First-principles data

Sr2MgCu (P4mm), on the lattice of Sr2MgAg by DFT (PBEsol) -> e-ph resistivity at 300 K (I ∥ ab) 26.11 μΩ cm, phonon-limited resistivity along the c axis at 300 K 24.17 μΩ cm, λ 0.322, electron mean free path λ (300 K) 8.870 nm
Zr2MnRu (P4/mmm) by r2SCAN meta-GGA -> minimum Zr–Mn interatomic distance 2.84 Å, minimum Zr–Ru interatomic distance 2.84 Å